1. Li2W2O7 in P-1, Fe on Li's site, site 2i at 0.14 0.5 0.77, in the growth that favours it most: r2SCAN with HSE06 band edges (remark: further charges may be stable) ΔEf(q = +3) with the Fermi energy at the VBM -5.86 eV, ΔEf(q = +2) with the Fermi energy at the VBM -5.51 eV, ΔEf(q = +1) with the Fermi energy at the VBM -2.95 eV, ΔEf(q = 0) with the Fermi energy at the VBM 1.27 eV